Simulation summary

Formula	Space group	Functional	Result
InGaNAs	R3m	PBE	cell volume (hexagonal axes) 237.4 Å³; number of atoms in the cell 12
GePtO$_{4}$	Cmmm, orthorhombic	HISS	volume of the conventional unit cell 117.8 Å³; number of atoms in the cell 12
Cd$_{3}$Zn$_{4}$S$_{6}$Se	R3m, rhombohedral	PET-MAD-S 1.6 (machine-learned potential)	volume of the conventional unit cell (hexagonal axes) 941.8 Å³; number of atoms in the cell 42
YScZr	I4mm, tetragonal	optB88-vdW	unit-cell volume (Z = 2) 154.9 Å³